Simulation summary

compound; space group; theory; remark; net magnetic moment [μB per formula unit]
CaB2C6; Cmmm; r²SCAN+rVV10; -; 0.00
Ta13W3; #221; DFT-r2SCAN; -; 0.00
Cs2CuNiCl6; #164; TM; another spin order may be lower; 3.0
Fr2SiF6; Fm-3m; DFT-HSE06; -; 0.00
Ta3Ni2Ga; Fd-3m; DFT-r2SCAN; -; 0.00
HfPd3; #221; DFT-r2SCAN; -; 0.00
Hf6FeGa2; #189; DFT-r2SCAN; -; 0.00
YCoSi3; #107; DFT-r2SCAN; -; 0.00
NaHg6Zn; I-42m; r²SCAN+rVV10; -; 0.00
In3TaF6; #2; DFT-r2SCAN; -; 0.00
tetragonal dimolybdenum nitride; -; DFT-r2SCAN; -; 0.00
HfZrOCl2; #156; r²SCAN+rVV10; -; 0.00
KSrMoF6; #163; r²SCAN+U; -; 3.00
CoCu3; #47; DFT-PBE; another spin order may be lower; 1.50
VNi; #51; DFT-PBEsol; -; 0.00
Na5(O2)3; #119; DFT-r2SCAN; -; 1.0